First-principles data

BaMgAg2Nb2O8 (space group P-3)
functional: HSE06
cell volume V (Z = 1): 206.6 Å³

BaP2O6 (space group P-31m, #162)
functional: SCAN+rVV10
unit cell volume: 104.9 Å³
number of atoms in the cell: 9

InC (space group Fm-3m, #225)
functional: PET-OMat-S (machine-learned potential)
unit cell volume: 111.5 Å³
number of formula units Z: 4
volume per atom: 13.94 Å³

Fe2Co2Ge (space group R-3m, #166)
functional: r²SCAN
unit cell volume (hexagonal axes, 15 atoms): 174.3 Å³

MnAl2Sn (space group Pmmn)
functional: r²SCAN
cell volume: 830.4 Å³
number of atoms in the cell: 48
volume per atom: 17.30 Å³

Ti3Ru2RhSiP2 (space group Amm2)
functional: r2SCAN+rVV10
unit cell volume: 248.0 Å³
number of formula units Z: 2

TlNO2 (space group P3_121, #152)
functional: r²SCAN
unit-cell volume: 195.6 Å³
number of formula units Z: 3
volume per atom: 16.30 Å³

Rb3TlCr2Br9 (space group P-3m1, #164)
functional: r2SCAN+U+rVV10
volume of the unit cell: 492.8 Å³
number of atoms in the cell: 15

CaGe3Se2S2 (space group P4/mmm)
functional: PBEsol
unit-cell volume: 171.1 Å³
number of formula units Z: 1

K2Sb2HfS6 (space group P-3)
functional: PBEsol
volume of the conventional unit cell (Z = 1): 289.7 Å³
volume per atom: 26.34 Å³

Na5(CN2)2 (space group C2/m)
functional: r2SCAN+rVV10
volume of the conventional unit cell (Z = 4): 636.2 Å³

Cs2Ga2Cl3F3 (space group R3m, #160)
functional: PBEsol
volume of the conventional unit cell (hexagonal axes): 695.0 Å³
number of atoms in the cell: 30

MgBeSn2As4 (space group I-4, #82)
functional: r²SCAN
unit cell volume (Z = 2): 397.2 Å³

KMg4(PO4)3 (space group Pnnm, #58)
functional: r²SCAN
cell volume: 963.2 Å³
number of atoms in the cell: 80
volume per atom: 12.04 Å³

KNiO2 (space group C2/m, #12)
functional: r2SCAN+U+rVV10
unit cell volume (Z = 2): 92.88 Å³

RuPdZn2 (space group Fm-3m)
functional: MACE-MPA-0 (machine-learned potential)
unit cell volume (16 atoms): 226.2 Å³